Compound	Symmetry	Theory	Unit cell volume [Å³]	Number of formula units Z
monoclinic Al2Ga2SeTe5	Cm	r²SCAN+D3(BJ)	562.0	2